DFT results

r2SCAN+U predicts that the magnesium cadmium cobalt fluoride MgCdCo2F8 (Cmmm, no. 65) has a formation energy of -2.75 eV/atom.
r2SCAN+rVV10 predicts that AsLa4RhTe2 (P2/m, no. 10) has a resistivity times mean free path along worst axis of 52.6 ×10⁻¹⁶ Ω m² and a spin polarisation of current of 1 %.